{"compound": "Mo2Pt4NiSi5", "space_group": "Pm", "method": "PET-OMat-S (machine-learned potential)", "cell volume (Z = 1) [Å³]": 178.4}
{"compound": "monoclinic calcium metavanadate", "space_group": "C2/m", "method": "r²SCAN+rVV10", "volume of the conventional unit cell [Å³]": 242.1, "number of formula units Z": 2, "volume per atom [Å³]": 13.45}
{"compound": "monoclinic rubidium trifluoromethanolate", "space_group": "P2₁/c", "method": "r²SCAN", "unit-cell volume [Å³]": 371.8, "number of formula units Z": 4}
{"compound": "monoclinic K₂SnGeCl₆", "space_group": "Pm", "method": "GGA-PBEsol", "volume of the conventional unit cell [Å³]": 293.8, "number of atoms in the cell": 10}
{"compound": "hexagonal Hf₂BSe", "space_group": "P6₃/mmc", "method": "r²SCAN", "volume of the conventional unit cell [Å³]": 135.2, "number of atoms in the cell": 8}
{"compound": "BaSrCa5Bi2SiO6", "space_group": "Amm2", "method": "r²SCAN", "volume of the conventional unit cell (64 atoms) [Å³]": 1294}
{"compound": "LiBaSbICl5", "space_group": "P1", "method": "GGA-PBEsol", "volume of the conventional unit cell (9 atoms) [Å³]": 269.7, "volume per atom [Å³]": 29.96}
{"compound": "rhombohedral Al₇P₃Sb₄", "space_group": "R3m", "method": "PW91", "conventional cell volume (hexagonal axes, 42 atoms) [Å³]": 1105}
{"compound": "monoclinic Ba₄ZnCd", "space_group": "P2/m", "method": "HISS", "cell volume [Å³]": 280.4, "number of formula units Z": 1}
{"compound": "MgZnCd4S2Se4", "space_group": "Cm", "method": "GGA-PBEsol", "unit cell volume (24 atoms) [Å³]": 615.2}
{"compound": "monoclinic CuNiZn₂Si", "space_group": "P2/m", "method": "HSE", "conventional cell volume (Z = 2) [Å³]": 135.6}
{"compound": "monoclinic IrNi₂Cu₂Al₅", "space_group": "Cm", "method": "GGA-PBE", "unit cell volume [Å³]": 282.1, "number of atoms in the cell": 20, "volume per atom [Å³]": 14.10}
{"compound": "rhombohedral CoIrGeSi₃", "space_group": "R3m", "method": "r²SCAN-L", "unit-cell volume (hexagonal axes) [Å³]": 263.2, "number of atoms in the cell": 18}
{"compound": "tetragonal Zr₃GeO₈", "space_group": "P4̄m2", "method": "rigid-ion Morse (force field)", "remark": "doubtful", "unit cell volume (12 atoms) [Å³]": 127.0}
{"compound": "tetragonal Cs₂NpSe₂Br₂", "space_group": "I4/mmm", "method": "r²SCAN+rVV10", "conventional cell volume (Z = 2) [Å³]": 544.3}
{"compound": "TiVCoHg", "space_group": "P4/nmm", "method": "r²SCAN", "unit-cell volume [Å³]": 122.8, "number of formula units Z": 2}
{"compound": "cubic Co₃NiAl₄", "space_group": "Im3̄m", "method": "r²SCAN", "remark": "doubtful", "conventional cell volume [Å³]": 183.6, "number of formula units Z": 2, "volume per atom [Å³]": 11.48}
{"compound": "tetragonal K₆Zn₂O₅", "space_group": "P4₂/mnm", "method": "r²SCAN", "volume of the unit cell (Z = 2) [Å³]": 518.2}
{"compound": "tetragonal CsLaTa₂O₇", "space_group": "P4/mmm", "method": "r²SCAN", "volume of the unit cell [Å³]": 173.2, "number of atoms in the cell": 11}
{"compound": "trigonal K₂LiRuH₆", "space_group": "P3̄m1", "method": "r²SCAN", "unit cell volume [Å³]": 143.1, "number of formula units Z": 1}
{"compound": "tetragonal In₇NP₆", "space_group": "I4̄m2", "method": "PET-MAD-S 1.6+D3(BJ) (machine-learned potential)", "unit cell volume [Å³]": 662.2, "number of formula units Z": 2, "volume per atom [Å³]": 23.65}
{"compound": "inverse spinel ferrous orthotitanate", "space_group": "Imma", "method": "optB86b-vdW", "cell volume V (28 atoms) [Å³]": 296.0}
{"compound": "LaAlTe2", "space_group": "Pm", "method": "HSE", "unit cell volume (Z = 1) [Å³]": 116.8, "volume per atom [Å³]": 29.19}
{"compound": "α-Zr", "space_group": "P63/mmc", "method": "AM05", "volume of the conventional unit cell (2 atoms) [Å³]": 45.05}
{"compound": "Mg4PtAu2", "space_group": "R-3m", "method": "r²SCAN", "volume of the conventional unit cell (hexagonal axes, 21 atoms) [Å³]": 388.3, "volume per atom [Å³]": 18.49}
{"compound": "orthorhombic BaCaAu", "space_group": "Pbca", "method": "r²SCAN", "unit-cell volume [Å³]": 868.8, "number of atoms in the cell": 24}
{"compound": "hexagonal ScRhGa", "space_group": "P6̄m2", "method": "mBEEF", "volume of the unit cell [Å³]": 50.10, "number of atoms in the cell": 3, "volume per atom [Å³]": 16.70}
{"compound": "tetragonal Cd₄MgS₅", "space_group": "I4̄m2", "method": "HSE", "unit cell volume (20 atoms) [Å³]": 498.0}
{"compound": "monoclinic AgInZrSe₃", "space_group": "P2₁/m", "method": "r²SCAN+rVV10", "unit cell volume [Å³]": 298.3, "number of atoms in the cell": 12, "volume per atom [Å³]": 24.86}
{"compound": "NiAs-type nickel monotelluride", "space_group": "P6₃/mmc", "method": "r²SCAN", "volume of the unit cell [Å³]": 73.96, "number of formula units Z": 2, "volume per atom [Å³]": 18.49}
{"compound": "hexagonal Ni₂TeS", "space_group": "P6̄m2", "method": "r²SCAN+rVV10", "unit-cell volume [Å³]": 66.04, "number of formula units Z": 1}
{"compound": "lautite (CuAsS)", "method": "r²SCAN", "volume of the unit cell (12 atoms) [Å³]": 231.2}